| Crystal | Symmetry | Theory | Remark | ΔHf [eV atom⁻¹] |
|---|---|---|---|---|
| Co8Ni2Pt | C2/m | r2SCAN+rVV10 | doubtful: it includes the strain energy of another functional's geometry | -0.03 |
| rhombohedral GaMo₂C | R3m | r2SCAN+D3(BJ)+SOC | doubtful: it includes the strain energy of another functional's geometry | -0.15 |